Ga3 Zr5 [#193]; DFT-r2SCAN; E_hull 4 meV atom⁻¹; E_coh 5.20 eV/atom; electronic DOS g(EF) 0.63 per eV per atom; bare electronic specific heat coefficient γ 11.92 mJ/(mol K²); mass density 6.76 g/cc
VAl13 [C2/m]; DFT-r2SCAN; E_hull 68 meV atom⁻¹; E_coh 3.70 eV/atom; electronic DOS g(EF) 0.38 per eV per atom; bare electronic specific heat coefficient γ 12.6 mJ/(mol K²); mass density 2.98 g/cc
Sn2 Sr1 Zn1 [#11]; DFT-r2SCAN; E_hull 14 meV atom⁻¹; E_coh 2.91 eV/atom; electronic DOS g(EF) 0.23 per eV per atom; bare electronic specific heat coefficient γ 2.16 mJ/(mol K²); mass density 5.93 g/cc; formation energy with SOC -0.463 eV/atom
Ga3 Ti2 Zn3 [#47]; DFT-r2SCAN; E_hull 0.0 meV atom⁻¹; E_coh 3.19 eV/atom; electronic DOS g(EF) 0.31 per eV per atom; bare electronic specific heat coefficient γ 5.84 mJ/(mol K²); mass density 7.06 g/cc
Pd1 Ru4 Y5 [#123]; DFT-r2SCAN; E_hull 17 meV atom⁻¹; E_coh 5.43 eV/atom; electronic DOS g(EF) 0.49 per eV per atom; bare electronic specific heat coefficient γ 11.6 mJ/(mol K²); mass density 7.99 g/cc
Cl8 Fe2 Rb3 [#12]; r2SCAN+U+rVV10; E_hull 41 meV atom⁻¹; electronic DOS g(EF) 0.74 per eV per atom; bare electronic specific heat coefficient γ 22.6 mJ/(mol K²); mass density 2.81 g/cc
Cr1 Mo1 W1 [#156]; DFT-r2SCAN; E_hull 143 meV atom⁻¹; E_coh 5.56 eV/atom; electronic DOS g(EF) 0.45 per eV per atom; bare electronic specific heat coefficient γ 3.18 mJ/(mol K²); mass density 12.76 g/cc
Ca1 Ga2 Pd2 Y1 [#164]; DFT-r2SCAN; E_hull 43 meV atom⁻¹; E_coh 4.16 eV/atom; electronic DOS g(EF) 0.57 per eV per atom; bare electronic specific heat coefficient γ 8.10 mJ/(mol K²); mass density 6.41 g/cc
Co1 Ni1 Zr1 [#74]; DFT-r2SCAN; E_hull 61 meV atom⁻¹; E_coh 5.31 eV/atom; electronic DOS g(EF) 0.85 per eV per atom; bare electronic specific heat coefficient γ 6.03 mJ/(mol K²); mass density 8.36 g/cc
N2 Sn3 Sr7 [#65]; DFT-r2SCAN; E_hull 0.0 meV atom⁻¹; E_coh 3.47 eV/atom; electronic DOS g(EF) 0.13 per eV per atom; bare electronic specific heat coefficient γ 3.6 mJ/(mol K²); mass density 4.74 g/cc; formation energy with SOC -0.808 eV/atom
Ni6 P1 Sn2 [#189]; DFT-r2SCAN; E_hull 73 meV atom⁻¹; E_coh 4.45 eV/atom; electronic DOS g(EF) 0.24 per eV per atom; bare electronic specific heat coefficient γ 5.04 mJ/(mol K²); mass density 8.76 g/cc; formation energy with SOC -0.248 eV/atom
CrMn2ZnN [P4/mmm]; DFT-r2SCAN; E_hull 48 meV atom⁻¹; E_coh 3.59 eV/atom; electronic DOS g(EF) 0.20 per eV per atom; bare electronic specific heat coefficient γ 2.30 mJ/(mol K²); mass density 6.50 g/cc
C1 V2 Zn1 [#160]; DFT-r2SCAN; E_hull 29 meV atom⁻¹; E_coh 5.02 eV/atom; electronic DOS g(EF) 0.43 per eV per atom; bare electronic specific heat coefficient γ 4.04 mJ/(mol K²); mass density 6.30 g/cc
K6CdPb8 [C2/m]; DFT-r2SCAN; E_hull 0.0 meV atom⁻¹; E_coh 2.23 eV/atom; electronic DOS g(EF) 0.05 per eV per atom; bare electronic specific heat coefficient γ 1.6 mJ/(mol K²); mass density 5.84 g/cc; formation energy with SOC -0.344 eV/atom
La5 S1 Se4 [#139]; r2SCAN+rVV10; E_hull 9 meV atom⁻¹; E_coh 5.81 eV/atom; electronic DOS g(EF) 0.58 per eV per atom; bare electronic specific heat coefficient γ 13.6 mJ/(mol K²); mass density 6.29 g/cc
Ag3BrF3 [C2/m]; DFT-r2SCAN; E_hull 22 meV atom⁻¹; E_coh 2.82 eV/atom; electronic DOS g(EF) 0.54 per eV per atom; bare electronic specific heat coefficient γ 8.89 mJ/(mol K²); mass density 6.00 g/cc